Calculated properties

## NpSc2Tl2S6 (C2/m)
r2SCAN+rVV10 results
average QTAIM atomic volume of Tl: 30.6 Å^3
average QTAIM atomic volume of Sc: 10.2 Å^3
average QTAIM atomic volume of Np: 18.7 Å^3
average QTAIM atomic volume of S: 29.4 Å^3

## Ag6CrSiO8 (I41/amd), (001) surface, ending in 4 O over Ag
r2SCAN results
E_vac − EF: 7.01 eV

## SnSc4CSb (Cmcm)
r2SCAN results
V/N: 21.0 Å³ per atom

## GaInHgSe4 (I-4)
r2SCAN+rVV10 results
theoretical Eg: 1.21 eV

## P4_2/mnm RuO2 (100)/P-3m1 PtSe2 (0001), coincidence cell 2
r2SCAN+rVV10 results
work of separation W_sep: 0.442 J/m2
shortest film–substrate distance: 2.76 Å
ΔΦ (RuO2 relative to PtSe2): 0.832 eV

## Y2La4Ca (R-3m)
r2SCAN results
net spin moment: 0.00 μB per atom

## Imm2 Cu2GeTe3(121) on I4/mmm Sr4As2O(101)
r2SCAN+rVV10 results
shortest film–substrate distance: 1.78 Å
interface dipole: 2.20 eV

## AgTeF6 (Fm-3m), biaxially strained by +2.4% in the (111) plane
PBEsol results
lowest optical-branch frequency at the BZ center (negative for an imaginary mode): 39.75 cm^-1

## Gd5Li (Pmma)
r2SCAN results
bulk modulus B: 32 GPa

## GaFe5 (Cmmm), biaxially strained by +1.6% in the (001) plane
HSE06 results
net spin moment: 2.39 μB per atom

## Hf2CoLaN4 (Cmcm)
r2SCAN + spin-orbit coupling results
spin magnetisation: 0.24 T

## Al2Nb3 (P4/mbm), pressure: 10 GPa
LAK results
DOS near EF (about ±0.2 eV): 0.339 states/eV per atom

## ZrAgZn4 (F-43m)
LDA results
V/N: 15.1 Å³ per atom

## MoVSi3Ge (Cm)
PET-OMat-S (machine-learned potential) results
ΔEf: -0.35 eV per atom

## wurtzite CdSe (P63mc), Ta on Cd's site, in the growth that favours it most
r2SCAN+rVV10 with HSE06 band edges results
remark: further charges may be stable
defect formation energy ΔHD,q (q = +3, EF = EV): -0.88 eV
defect formation energy ΔHD,q (q = +2, EF = EV): -0.24 eV
defect formation energy ΔHD,q (q = +1, EF = EV): 0.80 eV

## W2V3Nb (Cmmm)
r2SCAN results
electric field gradient (EFG) Vzz at niobium nuclei: 1.44 ×10²¹ V/m²
quadrupole asymmetry parameter for niobium: 0.45
absolute value of eQV_zz/h at the niobium nucleus: 11.2 MHz
highest ν_NQR(Nb): 1.83 MHz

## C16H12ClFO3S (P-1)
r2SCAN+rVV10 results
C–H nearest-neighbor distance: 1.08 Å
C–F nearest-neighbor distance: 1.35 Å
C–O nearest-neighbor distance: 1.36 Å
closest C–C contact distance: 1.37 Å
O–S nearest-neighbor distance: 1.44 Å
C–Cl nearest-neighbor distance: 1.74 Å

## CuLaBaTeSe2 (Cmcm)
r2SCAN+rVV10 results
dν/dP of the highest-wavenumber mode: 3.0 cm-1/GPa
−∂ln ν/∂ln V for the topmost phonon mode: 0.60
minimum mode Grüneisen parameter for frequencies at or above 50 cm-1: 0.5
bulk modulus: 37 GPa

## Zn2CaTeO6 (R3)
r2SCAN results
remark: signs depend on the cell's orientation
ionic part of the EO coefficient r33: 2.48 pm/V
ionic part of the EO coefficient r13: 1.48 pm/V
ionic part of the EO coefficient r51: 0.67 pm/V
ionic part of the EO coefficient r11: -0.35 pm/V
ionic part of the EO coefficient r22: -0.36 pm/V
ionic part of the EO coefficient r41: -0.24 pm/V

## Ga2In2NAs3 (R3m)
r2SCAN results
ΔEf: -0.08 eV per atom

## MgZr(BO3)2 (R-3), at 600 K
r2SCAN results
percentage ratio of third-order to harmonic forces under classical thermal sampling: 19
percent of heat-carrying phonon scattering due to four-phonon processes: 9
percentage of κ_lat carried by phonon coherences: 11

## ZnRh6V (P4/mmm)
r2SCAN results
spectral extent of optical hyperbolicity: 0.00 eV
mean imaginary part of the interband dielectric function from 800 to 2500 nm: 78

## ScZnAgCl6 (P-31c)
r2SCAN results
theoretical Eg: 3.17 eV

## AlZn2Sc (Ama2)
r2SCAN results
Zn–Al nearest-neighbor distance: 2.75 Å
closest Zn–Zn contact distance: 2.75 Å
Sc–Zn nearest-neighbor distance: 2.81 Å